NiCoSi<sub>2</sub> (No. 25) was studied in DFT (PBEsol), where its net moment equals 0.26 μB/formula unit.
Within SCAN+rVV10, RuFeK<sub>2</sub>O<sub>6</sub> (No. 160) (remark: another spin order may be lower) is found to have a net moment of 1.86 μB/formula unit.
Ni<sub>3</sub>NCl<sub>2</sub>I (No. 6) was studied in DFT (PBEsol), where its net moment equals 0.41 μB/formula unit.
Within DFT (PBEsol), CuNiCo<sub>5</sub> (No. 160) (remark: another spin order may be lower) is found to have a net moment of 8.73 μB/formula unit.
Within r2SCAN+U, NaYCoWO6 (P21) is found to have a net moment of 0.00 μB/formula unit.
Within DFT (r2SCAN), La<sub>2</sub>SiN<sub>3</sub>H (No. 71) is found to have a net moment of 0.00 μB/formula unit.
Within DFT (r2SCAN), strontium magnesium tungstate (No. 148) is found to have a net moment of 0.00 μB/formula unit.
Within DFT (r2SCAN), PtPd<sub>2</sub>Co<sub>2</sub> (No. 71) is found to have a net moment of 5.19 μB/formula unit.
rubidium magnesium iodide (No. 221) was studied in DFT (r2SCAN), where its net moment equals 0.00 μB/formula unit.
Within DFT (r2SCAN), Y<sub>6</sub>N<sub>5</sub> (No. 12) is found to have a net moment of 0.00 μB/formula unit.
Cd<sub>2</sub>CuO<sub>3</sub> (No. 15) was studied in r2SCAN+U, where its net moment equals 0.00 μB/formula unit.
Within DFT (r2SCAN), Ho2In3 (P4/m) (remark: 4f moments left out) is found to have a net moment of 0.00 μB/formula unit.